Calculated properties

ScAl3 deposited on AlGaN2(000-1) by r2SCAN with HSE06 band edges (remark: this method failed its lab check) → electron barrier 2.00 eV, hole barrier 2.18 eV